r²SCAN predicts that CaPd2PAs in I4mm has a resistivity from phonons at 300 K (in the basal plane) of 36.32 μΩ cm, a resistivity from phonons at 300 K (along c) of 14.88 μΩ cm, an electron-phonon coupling constant λ of 0.525 and an electrons' mean free path at 300 K of 5.901 nm. GGA-PBEsol gives Sc$_2$TeS in P6$_3$/mmc, hexagonal (-3.6% biaxial strain in the (0001) plane, other dimensions held) a resistivity from phonons at 300 K (in the basal plane) of 15.22 μΩ cm, a resistivity from phonons at 300 K (along c) of 24.62 μΩ cm, an electron-phonon coupling constant λ of 0.100 and an electrons' mean free path at 300 K of 23.38 nm. r²SCAN predicts that TiZn2Sb in I-4m2 (on the lattice of ZrZn2Sb) has a resistivity from phonons at 300 K (in the basal plane) of 37.07 μΩ cm, a resistivity from phonons at 300 K (along c) of 63.31 μΩ cm, an electron-phonon coupling constant λ of 0.457 and an electrons' mean free path at 300 K of 4.281 nm. r²SCAN predicts that Hf$_4$GaP in I422, tetragonal has a resistivity from phonons at 300 K (in the basal plane) of 41.66 μΩ cm, a resistivity from phonons at 300 K (along c) of 20.01 μΩ cm, an electron-phonon coupling constant λ of 0.307 and an electrons' mean free path at 300 K of 7.953 nm. GGA-PBEsol gives TiW$_3$ in P4/mmm, tetragonal a resistivity from phonons at 300 K (in the basal plane) of 5.972 μΩ cm, a resistivity from phonons at 300 K (along c) of 6.756 μΩ cm, an electron-phonon coupling constant λ of 0.297 and an electrons' mean free path at 300 K of 12.20 nm.